Calculated properties

* Ti6N6TeS2 in P-31m: mBEEF unit cell volume (15 atoms) 190.8 Å³
* SnPb3Cd2S6 in #156: vdW-DF2 unit cell volume (Z = 1) 324.3 Å³
* Ti2HfGeO8 in #47: SevenNet-l3i5 (machine-learned potential) cell volume 132.7 Å³, number of atoms in the cell 12, volume per atom 11.06 Å³
* Sn2Ge3Si3 in #6: SevenNet-0 (machine-learned potential) volume of the unit cell 199.4 Å³, number of formula units Z 1